Simulation summary

intermetallic Ti₂FePt₉ (No. 123)
functional: DFT (r2SCAN)
Fermi-level density of states g(E_F) in the presence of SOC: 0.40 per eV per atom
spin-orbit-corrected cohesive energy E_coh: 5.73 eV atom⁻¹

Sc4GeBiSe2 (P2/m)
functional: DFT (r2SCAN)
Fermi-level density of states g(E_F) in the presence of SOC: 0.31 per eV per atom

intermetallic Hf₂Ga₂Al (No. 12)
functional: DFT (r2SCAN)
Fermi-level density of states g(E_F) in the presence of SOC: 0.41 per eV per atom

gallium hafnium selenide (GaHfSe) (No. 129)
functional: DFT (r2SCAN)
Fermi-level density of states g(E_F) in the presence of SOC: 0.41 per eV per atom

Ba6AuP2N (P21/c)
functional: r²SCAN+rVV10
Fermi-level density of states g(E_F) in the presence of SOC: 0.15 per eV per atom

intermetallic SrLaAgAu (No. 38)
functional: DFT (r2SCAN)
Fermi-level density of states g(E_F) in the presence of SOC: 0.75 per eV per atom

intermetallic CrRhIr (No. 107)
functional: DFT (r2SCAN)
Fermi-level density of states g(E_F) in the presence of SOC: 0.86 per eV per atom
spin-orbit-corrected cohesive energy E_coh: 5.20 eV atom⁻¹

Sc₆As₂Te₃Se (No. 12)
functional: DFT (r2SCAN)
Fermi-level density of states g(E_F) in the presence of SOC: 0.48 per eV per atom

sodium platinum hydride (Na₃PtH₄) (No. 63)
functional: DFT (r2SCAN)
Fermi-level density of states g(E_F) in the presence of SOC: 0.10 per eV per atom
spin-orbit-corrected cohesive energy E_coh: 2.60 eV atom⁻¹

Cu2CoTe3 (C2/m)
functional: DFT (r2SCAN)
Fermi-level density of states g(E_F) in the presence of SOC: 0.38 per eV per atom

Zr3Pt2In3 (P-62m)
functional: DFT (r2SCAN)
Fermi-level density of states g(E_F) in the presence of SOC: 0.49 per eV per atom

intermetallic NbPd₂Pt₉ (No. 123)
functional: DFT (r2SCAN)
Fermi-level density of states g(E_F) in the presence of SOC: 1.05 per eV per atom

lukkulaisvaaraite (Pd₁₄Ag₂Te₉)
functional: DFT (r2SCAN)
Fermi-level density of states g(E_F) in the presence of SOC: 0.37 per eV per atom

intermetallic CaHfNi₂Al₄ (No. 38)
functional: DFT (r2SCAN)
Fermi-level density of states g(E_F) in the presence of SOC: 0.45 per eV per atom
spin-orbit-corrected cohesive energy E_coh: 4.47 eV atom⁻¹

TaNb5W6 (Immm)
functional: DFT (r2SCAN)
Fermi-level density of states g(E_F) in the presence of SOC: 0.65 per eV per atom
spin-orbit-corrected cohesive energy E_coh: 7.11 eV atom⁻¹

intermetallic FeRh₃Ir (No. 11)
functional: DFT (r2SCAN)
Fermi-level density of states g(E_F) in the presence of SOC: 0.94 per eV per atom
spin-orbit-corrected cohesive energy E_coh: 5.44 eV atom⁻¹

LuPb3 (Pm-3m)
functional: DFT (r2SCAN)
Fermi-level density of states g(E_F) in the presence of SOC: 0.66 per eV per atom

ordered Hf₀.₅Ti₁.₅N (No. 12)
functional: DFT (r2SCAN)
Fermi-level density of states g(E_F) in the presence of SOC: 0.66 per eV per atom
spin-orbit-corrected cohesive energy E_coh: 6.25 eV atom⁻¹

tin tantalum vanadium oxide (SnTaV₂O₈) (No. 65)
functional: r²SCAN+U
Fermi-level density of states g(E_F) in the presence of SOC: 0.13 per eV per atom

calcium yttrium scandium telluride (Ca₃Y₂ScTe₆) (No. 12)
functional: r²SCAN+rVV10
Fermi-level density of states g(E_F) in the presence of SOC: 0.46 per eV per atom

intermetallic Hf₃NbMn₈ (No. 156)
functional: DFT (r2SCAN)
Fermi-level density of states g(E_F) in the presence of SOC: 0.53 per eV per atom
spin-orbit-corrected cohesive energy E_coh: 4.35 eV atom⁻¹

intermetallic Mg₂Pd₆Pt (No. 136)
functional: DFT (r2SCAN)
Fermi-level density of states g(E_F) in the presence of SOC: 0.94 per eV per atom

intermetallic Ag₃Au₂Ga (No. 25)
functional: DFT (r2SCAN)
Fermi-level density of states g(E_F) in the presence of SOC: 0.25 per eV per atom

gadolinium copper antimonide (GdCuSb₂) (No. 129)
functional: DFT (r2SCAN)
Fermi-level density of states g(E_F) in the presence of SOC: 0.29 per eV per atom